DFT results

β-HfMo2O8 [C2/c], under biaxial strain of -2% in the (001) plane by DFT (r2SCAN) → energy relative to the unstrained cell 7.155 meV/atom, mean in-plane stress, positive in tension -4.604 GPa
1T-PdSe2 [P-3m1], uniaxial strain ∥ [0001]: -1.2% by MACE-MPA-0 (machine-learned potential) → energy relative to the unstrained cell 0.343 meV/atom, uniaxial stress, positive in tension -0.462 GPa
AgAlS2 [P3m1], uniaxial strain ∥ [11-20]: -1% by DFT-PBEsol → energy relative to the unstrained cell 0.629 meV/atom, uniaxial stress, positive in tension -1.118 GPa
CF5NS2 [P-1], under biaxial strain of +2% in the (100) plane by rev-vdW-DF2 → energy relative to the unstrained cell 0.454 meV/atom, mean in-plane stress, positive in tension 0.281 GPa
YScAu2Ge2 [P3m1], -0.8% biaxial strain in the (0001) plane by DFT (r2SCAN) → energy relative to the unstrained cell 1.999 meV/atom, mean in-plane stress, positive in tension -2.029 GPa
c-In2O3, under biaxial strain of +1.2% in the (001) plane by DFT (r2SCAN) → energy relative to the unstrained cell 2.917 meV/atom, mean in-plane stress, positive in tension 2.943 GPa
Cu2HgSnS4 [I-42m], under biaxial strain of -1.5% in the (001) plane by MACE-MPA-0 (machine-learned potential) → energy relative to the unstrained cell 1.843 meV/atom, mean in-plane stress, positive in tension -0.909 GPa
GeSi2 [P-3m1], under biaxial strain of +1.2% in the (0001) plane by Tersoff (force field) → energy relative to the unstrained cell 3.767 meV/atom, mean in-plane stress, positive in tension 2.373 GPa
Y2CN2O2 [P63/mmc], +1.5% uniaxial strain along [0001] by DFT-PBEsol → energy relative to the unstrained cell 1.802 meV/atom, uniaxial stress, positive in tension 2.826 GPa
Ti6Nb3NiPd2 [Cmmm], +2.25% shear strain between [100] and [001] by PET-OMat-S (machine-learned potential) → energy relative to the unstrained cell 1.427 meV/atom, shear stress 1.232 GPa
Sr2SnO4 [P2_1/c], uniaxial strain ∥ [010]: +1.6% by DFT (r2SCAN) → energy relative to the unstrained cell 1.556 meV/atom, uniaxial stress, positive in tension 2.001 GPa
RbSc2Cl7 [Cmmm], under biaxial strain of -1.5% in the (001) plane by DFT (LDA) → energy relative to the unstrained cell 4.301 meV/atom, mean in-plane stress, positive in tension -1.938 GPa
rhombohedral LaAlO3, under biaxial strain of -4.5% in the (0001) plane by DFT (r2SCAN) → energy relative to the unstrained cell 70.36 meV/atom, mean in-plane stress, positive in tension -25.27 GPa
Ba3Mg6Pt3Ag2Au [Fmm2], under biaxial strain of +1.5% in the (010) plane by PET-OMAD-S (machine-learned potential) → energy relative to the unstrained cell 2.550 meV/atom, mean in-plane stress, positive in tension 1.175 GPa
MoN2 [P6_3/mmc], uniaxial strain ∥ [1-100]: +2.4% by optB86b-vdW → energy relative to the unstrained cell 7.097 meV/atom, uniaxial stress, positive in tension 10.31 GPa
scheelite-type ScVO4 [I41/a], +2% biaxial strain in the (110) plane by DFT (r2SCAN) → energy relative to the unstrained cell 4.312 meV/atom, mean in-plane stress, positive in tension 3.261 GPa
CsLiSnBr4Cl2 [C2], under biaxial strain of -1% in the (001) plane by SG4 → energy relative to the unstrained cell 0.547 meV/atom, mean in-plane stress, positive in tension -0.210 GPa
Ba3Cr2O8 [R-3m], +2.25% biaxial strain in the (10-10) plane, other dimensions held by SevenNet-0 (machine-learned potential) → energy relative to the unstrained cell 5.725 meV/atom, mean in-plane stress, positive in tension 2.276 GPa
BaSrMg2In6 [C222], under biaxial strain of -1.5% in the (001) plane by PET-OMat-S (machine-learned potential) → energy relative to the unstrained cell 2.845 meV/atom, mean in-plane stress, positive in tension -1.055 GPa
Co3Pd5 [P4/mmm], under biaxial strain of +3% in the (001) plane by DFT-PBEsol → energy relative to the unstrained cell 15.93 meV/atom, mean in-plane stress, positive in tension 5.747 GPa
LaAsO4 [I4_1/amd], under biaxial strain of -1% in the (001) plane by DFT-PBEsol → energy relative to the unstrained cell 1.872 meV/atom, mean in-plane stress, positive in tension -1.899 GPa
Ge6Se5Te [C2/m], uniaxial strain ∥ [010]: -0.5% by MACE-MPA-0 (machine-learned potential) → energy relative to the unstrained cell 0.097 meV/atom, uniaxial stress, positive in tension -0.258 GPa
In2GaP3 [I-4m2], under biaxial strain of -0.75% in the (001) plane by vdW-DF2 → energy relative to the unstrained cell 0.745 meV/atom, mean in-plane stress, positive in tension -0.622 GPa
SrZrSi2O7 [C2], +2% biaxial (001) strain at constant perpendicular cell length by PET-OMAD-S (machine-learned potential) → energy relative to the unstrained cell 9.653 meV/atom, mean in-plane stress, positive in tension 5.808 GPa